First-principles data

When In0.0625Al0.9375As0.875Sb0.125/In0.1875Al0.8125As on In0.0625Al0.9375As0.875Sb0.125(001) is calculated with HSE06 + spin-orbit coupling, the CBO (In0.1875Al0.8125As relative to In0.0625Al0.9375As0.875Sb0.125) is 0.0467 eV, the VBO (In0.0625Al0.9375As0.875Sb0.125 relative to In0.1875Al0.8125As) is 0.156 eV, the theoretical band gap of In0.0625Al0.9375As0.875Sb0.125 is 1.75 eV and the theoretical band gap of In0.1875Al0.8125As is 1.96 eV.